CoAgF₅ (C2/m) by r²SCAN+U → effective electron mass at 15° to the a direction 3.3 mₑ, electron effective mass along the b axis 3.6 mₑ, m_e* (15° from c*) 20 mₑ
lanthanum sulphate (C2/c) by r²SCAN → optical dielectric constant 2.74, lattice contribution to the permittivity ε_latt 5.89, refractive index (RI) 1.66, n_max − n_min 0.051, optical reflectivity at photon energies below E_g 0.061, electronic contribution to the polarizability 22.1 Å³ per formula unit
YZnGa2 (P4/mmm) by r²SCAN → electronic DOS in a window of about ±0.2 eV centered on the Fermi energy 0.270 states/eV per atom, mean carrier speed at the Fermi energy 9.149 10⁵ m/s, isotropically averaged Drude plasma energy 5.807 eV, Drude plasma frequency for light polarized in the basal plane 5.721 eV, intraband plasma frequency ω_p (E ∥ c) 5.976 eV, product of resistivity and electron mean free path, averaged over directions 14.45 10⁻¹⁶ Ω m²
Ba6HfO8 (Fm-3m), electrons by HSE06 + spin-orbit coupling → largest ratio of power factor to scattering time at 300 K with a thermopower of at least 100 μV/K in magnitude 3.1 ×10¹⁰ W/(m K² s), largest ratio of power factor to scattering time at 600 K with a thermopower of at least 100 μV/K in magnitude 26 ×10¹⁰ W/(m K² s)
W₃Nb (P4₂/mmc) by HSE06 → electronic DOS in a window of about ±0.4 eV centered on the Fermi energy 0.520 states/eV per atom
In₂CuAgS₄ (I4̄2m) by r²SCAN → energy above the hull (EAH) 6 meV per atom, cohesive energy E_c 3.52 eV atom⁻¹, mass density 4.82 g/cc
As4N6O (Pnnm), on the lattice of P4N6O by B1WC → calculated smallest valence-to-conduction band gap at the same k-point 3.824 eV
La₃B₂N₄(001) surface (Immm), terminated by La over 2 N by r²SCAN → work function Φ 1.89 eV